Computed values

PtF3 [R-3]
functional: DFT-PBE
magnetic moment per formula unit: 0.00 μB

cryolite-type Na3CuF6
functional: r2SCAN+U
remark: the magnetic order is undecided
net magnetic moment: 2.0 μB/formula unit

Cu4FeS5 [P2, #3]
functional: DFT-PBE
net moment: 0.00 μB/formula unit

Mg2FeGa3 [Cmcm, #63]
functional: DFT-PBEsol
net moment per formula unit: 1.27 μB